First-principles data

HSE06 run on AlCu2InS2Se2 (P1) finished: enthalpy of formation = -0.75 eV/atom
HSE06+D3(BJ) run on Hf2Se8TiZr (P3m1) finished: enthalpy of formation = -1.46 eV/atom
r²SCAN run on AlPd2Y (P4/mmm) finished: enthalpy of formation = -0.83 eV/atom
r²SCAN run on Ag4Sr5Zn (P4/mmm) finished: enthalpy of formation = -0.21 eV/atom
r²SCAN run on B4Gd2Rh5 (Fmmm) finished: enthalpy of formation = -0.77 eV/atom
HSE06 run on Cu4CoSn2S7 (C2) (remark: not the ground state) finished: enthalpy of formation = -0.53 eV/atom
GGA-PBEsol run on Ag3BiS4 (I-42m) finished: enthalpy of formation = -0.05 eV/atom
r²SCAN+rVV10 run on CsBi2CuS4 (Cmc21) finished: enthalpy of formation = -0.67 eV/atom
GGA-PBEsol run on elpasolite Cl6Cs2FeNa finished: enthalpy of formation = -1.54 eV/atom
r²SCAN run on GaO2PS2 (P1) finished: enthalpy of formation = -1.34 eV/atom
MS1 run on In2OTi6 (Fm-3m) finished: enthalpy of formation = -0.80 eV/atom
r²SCAN+D3(BJ) run on Al4Se3S3 (Cm) finished: enthalpy of formation = -1.13 eV/atom
GGA-PBEsol run on Al4CoRu7Ta4 (P-43m) finished: enthalpy of formation = -0.67 eV/atom
r²SCAN run on B2CoO6Pb (R-3) finished: enthalpy of formation = -1.88 eV/atom
r²SCAN run on BiHoLi2S4 (P2/m) finished: enthalpy of formation = -1.49 eV/atom
r²SCAN run on MgAg6 (R-3m) finished: enthalpy of formation = -0.04 eV/atom
r²SCAN run on Al2Ca6Ga (Immm) finished: enthalpy of formation = -0.21 eV/atom
WC run on BaNb2O6 (Pbam) (remark: doubtful: it includes the strain energy of another functional's geometry) finished: enthalpy of formation = -3.03 eV/atom
r²SCAN run on CaSr4O5 (C2/m) finished: enthalpy of formation = -3.04 eV/atom
RPA@r²SCAN run on SSeZr (C2/m) finished: enthalpy of formation = -1.65 eV/atom
r²SCAN run on MgN3ScZr (C2/m) finished: enthalpy of formation = -1.79 eV/atom
PET-OMat-S (machine-learned potential) run on MnNi2Ta (I4/mmm) finished: enthalpy of formation = -0.21 eV/atom
MACE-MPA-0 (machine-learned potential) run on AsAu2O8PSr2 (Amm2) finished: enthalpy of formation = -1.91 eV/atom
r²SCAN run on Co3RuSb8 (P2/m) finished: enthalpy of formation = -0.12 eV/atom